Simulation summary

According to r2SCAN+rVV10, Cs3La3HfS8 (space group R-3m, rhombohedral) has an energy separation between the two highest valence bands of 0.00 eV.

According to r2SCAN+rVV10, C7H16N2O (space group P21212, orthorhombic) has an energy separation between the two highest valence bands of 0.00 eV.

According to DFT (r2SCAN), Li4PdSnO6 (space group C2, monoclinic) has an energy separation between the two highest valence bands of 0.11 eV.

At the DFT (r2SCAN) level, Na4LaSc3Se8 (space group R-3m, rhombohedral) shows an energy separation between the two highest valence bands of 0.00 eV.

At the DFT (r2SCAN) level, RuOsSb4 (space group P2/m) shows an energy separation between the two highest valence bands of 0.07 eV.

At the r2SCAN+rVV10 level, Ba2YInTe5 (space group Cmc21, orthorhombic) shows an energy separation between the two highest valence bands of 0.00 eV.

At the DFT (r2SCAN) level, CaAlSnH (space group P3m1, trigonal) shows an energy separation between the two highest valence bands of 0.00 eV.

According to r2SCAN+rVV10, KYGeSe3 (space group P21/m, monoclinic) has an energy separation between the two highest valence bands of 0.50 eV.

According to r2SCAN+rVV10, C14H14CdN4S2 (space group P21/c) has an energy separation between the two highest valence bands of 0.07 eV.

At the DFT (r2SCAN) level, LuIn(BO3)2 (space group R-3, rhombohedral) shows an energy separation between the two highest valence bands of 0.27 eV.

At the DFT (r2SCAN) level, horváthite-(Y) (NaY(CO3)F2) shows an energy separation between the two highest valence bands of 0.00 eV.

At the r2SCAN+rVV10 level, RbBaHgBi (space group F-43m, cubic) shows an energy separation between the two highest valence bands of 0.40 eV.